DFT results

Within optB88-vdW, K2VBr3F [Immm] (remark: not the ground state) is found to have a net magnetic moment of 3.00 μB/formula unit.

Within r²SCANh, Ga6Mg4Te13 [I-43m, no. 217] is found to have a net moment per formula unit of 0.00 μB.

La4O6F2 [Pmm2, no. 25] was studied in DFT (r2SCAN), where its net moment equals 0.00 μB/formula unit.

LiPd3 [Fm-3m] was studied in DFT (PBE), where its net magnetic moment equals 0.00 μB per formula unit.